InZnAgSe3 in Cm by Boltzmann equation in r2SCAN+rVV10 -> share of the lattice thermal conductivity that is tunnelling between modes at 300 K by the Boltzmann equation in r2SCAN 7.74 %, ratio of the best direction's lattice thermal conductivity to the worst's at 300 K by the Boltzmann equation in r2SCAN 1.26, lattice thermal conductivity in its worst direction at 300 K by the Boltzmann equation in r2SCAN 1.26 W/(m K), mean width of the phonons, as a share of their frequency, at 300 K by the Boltzmann equation in r2SCAN 4.64 %, mean lattice thermal conductivity at 300 K by the Boltzmann equation in r2SCAN 1.38 W/(m K)
In5CuSe8 in P-42m by Boltzmann equation in r2SCAN -> share of the lattice thermal conductivity that is tunnelling between modes at 300 K by the Boltzmann equation in r2SCAN 3.00 %, ratio of the lattice thermal conductivity in r2SCAN at 300 K in the best direction to that in the worst 1.15, lattice thermal conductivity in r2SCAN at 300 K in the worst direction 3.25 W/(m K), mean width of the phonons, as a share of their frequency, in r2SCAN at 300 K 1.4 %, mean lattice thermal conductivity at 300 K by the Boltzmann equation in r2SCAN 3.57 W/(m K)
SnPtO4 in Pmn21 by Boltzmann equation in r2SCAN -> share of the lattice thermal conductivity that is tunnelling between modes at 300 K by the Boltzmann equation in r2SCAN 1.00 %, ratio of the lattice thermal conductivity in r2SCAN at 300 K in the best direction to that in the worst 2.1, lattice thermal conductivity in r2SCAN at 300 K in the worst direction 24.43 W/(m K), mean width of the phonons, as a share of their frequency, in r2SCAN at 300 K 0.5 %, mean lattice thermal conductivity at 300 K by the Boltzmann equation in r2SCAN 34.41 W/(m K)
RuZrBiO6 in P312 by Boltzmann equation in r2SCAN -> share of the lattice thermal conductivity that is tunnelling between modes at 300 K by the Boltzmann equation in r2SCAN 16.93 %, mean width of the phonons, as a share of their frequency, at 300 K by the Boltzmann equation in r2SCAN 3.17 %
Zn3MgSe4 in I-42m by Boltzmann equation in r2SCAN -> share of the lattice thermal conductivity that is tunnelling between modes at 300 K by the Boltzmann equation in r2SCAN 1.00 %, ratio of the best direction's lattice thermal conductivity to the worst's at 300 K by the Boltzmann equation in r2SCAN 1.00, lattice thermal conductivity in its worst direction at 300 K by the Boltzmann equation in r2SCAN 12.88 W/(m K), mean width of the phonons, as a share of their frequency, at 300 K by the Boltzmann equation in r2SCAN 0.90 %, mean lattice thermal conductivity in r2SCAN at 300 K 12.9 W/(m K)